DFT results

CaIn6 in P4/nbm, no. 125 | DFT (r2SCAN) | volume 27 Å3/atom
Au2RuF8 in P-1, no. 2 | r²SCAN+rVV10 | Ru–F nearest-neighbor distance 1.86 angstrom | Au–F nearest-neighbor distance 1.98 angstrom
ScFePt2 in P4/mmm, no. 123 | DFT (r2SCAN) | B_0 177 GPa
Rb2PtAs2 in Cmcm, no. 63 | DFT (r2SCAN) | shear modulus μ 10 GPa | elastic modulus (E) 27 GPa
Rb2Cu3AcF12 in R-3m, no. 166 | DFT (r2SCAN) | V_zz(Cu) 13.7 ×10²¹ V/m² | copper electric field gradient (EFG) asymmetry parameter 0.05
CsCe2Cl6 in C2 | r²SCAN+U | volume 36 Å3/atom
ordered CdS0.75Se0.25 in Pmm2, no. 25 | DFT (r2SCAN) | D_calc 4.949 g/cm^3 | average nearest-neighbor distance 2.558 angstrom | a-axis length 4.201 angstrom | unit-cell parameter b 8.407 angstrom | unit-cell edge length c 5.936 angstrom | average distance from the Cd site to its 4 nearest neighbors 2.573 angstrom
Cu2InGaTe4 in I-4, electrons | r²SCAN+SOC (remark: The undoped crystal's own electrons and holes change the coefficient by 10 μV/K or more up to 10¹⁸ per cm³ at 900 K, and the second set's often at heavier doping and lower temperature too. Those values hang on the gap, and on giving electrons and holes the same relaxation time. r2SCAN usually makes a gap too narrow. HSE06 gives these bands a gap of 1.00 eV) | S at carrier concentration 1e+18 cm⁻³ and T = 900 K -272 uV/K | S at carrier concentration 1e+19 cm⁻³ and T = 900 K -313 uV/K | S at carrier concentration 1e+20 cm⁻³ and T = 900 K -204 uV/K | S at carrier concentration 1e+21 cm⁻³ and T = 900 K -100 uV/K